First-principles data

- YPt2 in Fd-3m: PET-MAD-S 1.6 (machine-learned potential) unit cell volume (Z = 8) 445.7 Å³
- PbSi4 in Imm2: PET-OMAD-S (machine-learned potential) unit cell volume (Z = 4) 464.1 Å³
- AgCO3 in R-3c, no. 167: MACE-MPA-0 (machine-learned potential) unit cell volume (hexagonal axes, Z = 6) 359.1 Å³
- TaNbMoMn intermetallic in P4mm, no. 99: PBEsol unit cell volume (Z = 1) 60.65 Å³, volume per atom 15.16 Å³
- ScInAl2N4 (scandium indium aluminum nitride) in P2/m, no. 10: TM unit cell volume 81.03 Å³, number of formula units Z 1
- anti-ThCr2Si2-type BiGd2O2: r²SCAN+rVV10 unit cell volume 205.1 Å³, number of atoms in the cell 10, volume per atom 20.51 Å³
- O6SiSnZn2 in Cm, no. 8: PBE unit cell volume 248.0 Å³, number of formula units Z 2, volume per atom 12.40 Å³
- Au5In intermetallic in P2/m, no. 10: r2SCAN unit cell volume (6 atoms) 108.6 Å³
- Rb6Se5Te in P31m, no. 157: r2SCAN unit cell volume (Z = 1) 490.7 Å³, volume per atom 40.89 Å³
- YSc2Zn9 in R-3m: r2SCAN unit cell volume (hexagonal axes, Z = 3) 595.4 Å³
- RhCo2Ru2Al5 in P4/mmm: PBEsol unit cell volume 124.5 Å³, number of formula units Z 1, volume per atom 12.45 Å³
- Pr3SbTe2 in Immm, no. 71: r²SCAN+rVV10 unit cell volume 393.0 Å³, number of formula units Z 2
- ordered Cd0.75Mg0.25S0.25Se0.75 in Pm, no. 6: PET-OMat-S (machine-learned potential) unit cell volume (8 atoms) 225.0 Å³
- Cs2FeCrS4 (cesium iron chromium sulfide) in Fddd, no. 70: r²SCAN+rVV10 unit cell volume (64 atoms) 1855 Å³
- FePt3Mg2 intermetallic in P4/mmm, no. 123: PBEsol unit cell volume 89.03 Å³, number of atoms in the cell 6, volume per atom 14.84 Å³
- ordered CdSn0.5Si0.5N2 in Pc, no. 7: MACE-MPA-0 (machine-learned potential) unit cell volume (16 atoms) 225.8 Å³